Computed values

Calculations on hexagonal GaGe5Mn6Tm (space group P6mm) with GGA-PBE yield a volume of the conventional unit cell of 188.0 Å³, a number of formula units Z of 1 and a volume per atom of 14.46 Å³.

Calculations on orthorhombic CaPb2 (space group Pnma) with GGA-PBEsol yield a unit cell volume (24 atoms) of 714.0 Å³.

With vdW-DF3-opt2, we obtain for orthorhombic perovskite FeO3Sm a volume of the conventional unit cell of 231.4 Å³, a number of formula units Z of 4 and a volume per atom of 11.57 Å³.

Calculations on Sc2CuPd (space group Fm-3m) with PET-MAD-S 1.6 (machine-learned potential) yield a volume of the conventional unit cell (Z = 4) of 279.6 Å³.

Calculations on rhombohedral AuNSr2 (space group R-3m) with GGA-PBEsol yield a unit cell volume (hexagonal axes) of 280.1 Å³ and a number of atoms in the cell of 12.

Calculations on B-O5V2 with GGA-PBEsol yield a conventional cell volume of 283.5 Å³, a number of atoms in the cell of 28 and a volume per atom of 10.13 Å³.

Calculations on tetragonal Ge4Nb3TiZr4 (space group I-42m) with r2SCAN+SOC yield a volume of the unit cell (24 atoms) of 444.7 Å³.

With r2SCAN meta-GGA, we obtain for orthorhombic F13Tl5Zn2 (space group Cmmm) a unit cell volume (Z = 2) of 586.8 Å³.

With PBEsol+D3(BJ), we obtain for 2H delafossite AgAlO2 a unit cell volume of 86.41 Å³ and a number of formula units Z of 2.

With PET-OMat-S (machine-learned potential), we obtain for monoclinic AlBa2LiS4 (space group P2_1/m) a cell volume V (16 atoms) of 406.1 Å³.

With PET-OMat-S (machine-learned potential), we obtain for trigonal Ga2NP (space group P3m1) a cell volume V (4 atoms) of 64.49 Å³ and a volume per atom of 16.12 Å³.

With MACE-MPA-0 (machine-learned potential), we obtain for inverse Heusler CoFe2Si (space group F-43m) a conventional cell volume (16 atoms) of 177.2 Å³.